formula & space group & system & functional & remark & result \\
\hline
Cs$_{2}$SbF$_{8}$ & C2/m & - & DFT-r2SCAN & - & energy above the ground-state hull 44 meV/atom; cohesive energy (E$_{coh}$) 3.55 eV per atom; crystallographic density D$_{x}$ 3.47 g/cm^3; formation enthalpy with spin-orbit coupling -2.549 eV per atom \\
CoPtPdNi5 & P4/mmm & +1% uniaxial strain along [110] & DFT-r2SCAN & - & near-Fermi-level density of states (DOS, window half-width ≈ 0.2 eV) 0.980 states/eV per atom; spin polarisation near the Fermi level -68.03 %; maximum atom-resolved spin moment 2.086 Bohr magnetons \\
Li$_{4}$ZnCl$_{6}$ & Cc & - & DFT-HSE06 & - & computed energy band gap 6.5 eV \\
IrF3 & R-3c & - & r2SCAN + SOC & The undoped crystal's own electrons and holes change the coefficient by 10 μV/K or more up to 10¹⁸ per cm³ at 900 K, and the second set's often at heavier doping and lower temperature too. Those values hang on the gap, and on giving electrons and holes the same relaxation time. r2SCAN usually makes a gap too narrow. HSE06 gives these bands a gap of 3.11 eV & Seebeck coefficient S of the undoped material at 900 K -560 μV/K \\